Task: estimate the r2SCAN+rVV10 result for Pa3SnB (space group Pm-3m) (remark: the magnetic order is undecided).
Answer: magnetic moment per formula unit 0.69 μB

Q: What does rev-vdW-DF2 give for BiC2H2TeCl (space group P3)?
A: The magnetic moment is 0.00 μB/formula unit.

Task: estimate the r2SCAN+U result for MgFeTiO4 (space group P41).
Answer: net moment 4.00 μB per formula unit

Q: What does DFT-r2SCAN give for KTaO3 (space group Pm-3m)?
A: The total magnetic moment is 0.00 μB/formula unit.

Task: estimate the r2SCAN+rVV10 result for CsNdZnTe3 (space group Cmcm) (remark: 4f moments left out).
Answer: magnetic moment per formula unit 0.00 μB

Task: estimate the r2SCAN+rVV10 result for Zr3MoN5 (space group P21/m).
Answer: total magnetic moment 0.00 μB per formula unit

Q: What does r2SCAN+rVV10 give for Y5BSe4 (space group I4/m)?
A: The magnetic moment is 0.00 μB per formula unit.

Task: estimate the r2SCAN+rVV10 result for H2O (space group Pca21).
Answer: magnetic moment 0.00 μB/formula unit

Q: What does DFT-r2SCAN give for SrSmAlO4 (space group I4mm) (remark: 4f moments left out)?
A: The total spin moment per formula unit is 0.00 μB.

Task: estimate the r2SCAN+rVV10 result for Co9Cu (space group Amm2) (remark: another spin order may be lower).
Answer: magnetic moment 16.12 μB/formula unit

Task: estimate the r2SCAN+rVV10 result for In4SeS3 (space group Pmn21).
Answer: net moment 0.00 μB per formula unit

Task: estimate the DFT-r2SCAN result for RbB18N18(N3) (space group Pm).
Answer: magnetic moment per formula unit 0.00 μB

Task: estimate the DFT-r2SCAN result for PrNi2In (space group Pmma) (remark: another spin order may be lower).
Answer: net magnetic moment per formula unit 2.14 μB

Task: estimate the DFT-PBEsol result for Mg8Cu9Be4 (space group P1).
Answer: total spin moment 0.00 μB/formula unit

Task: estimate the DFT-r2SCAN result for NaMgBO3 (space group C2/c).
Answer: net moment 0.00 μB/formula unit

Q: What does DFT-PBE give for chalcopyrite LiGaTe2 (space group I-42d)?
A: The total magnetic moment is 0.00 μB/formula unit.

Task: estimate the DFT-PBEsol result for BaOsFeO6 (space group P-31m) (remark: doubtful; another spin order may be lower).
Answer: net moment 2.70 μB/formula unit

Q: What does DFT-r2SCAN give for Li3Ti5Co3Ni2Ge5 (space group I-4m2)?
A: The net moment per formula unit is 0.00 μB.

Q: What does DFT-PBEsol give for K3ZnGa8 (space group I-4m2)?
A: The net magnetic moment per formula unit is 0.00 μB.

Task: estimate the DFT-HSE06 result for Y2MnNiO6 (space group P-6m2) (remark: another spin order may be lower).
Answer: magnetic moment per formula unit 4.62 μB

Task: estimate the DFT-r2SCAN result for LaW2O6 (space group P4/mmm).
Answer: total magnetic moment per formula unit 0.00 μB

Q: What does r2SCAN+rVV10 give for Sb14B19N19Te14S7 (space group P3)?
A: The total spin moment is 0.00 μB per formula unit.

Q: What does r2SCAN+U+rVV10 give for Cu2U3O8(CO3)2(OH)2·4H2O (space group P-1)?
A: The total spin moment per formula unit is 2.00 μB.

Q: What does DFT-PBEsol give for CsB2F7 (space group P-1)?
A: The net moment is 0.00 μB per formula unit.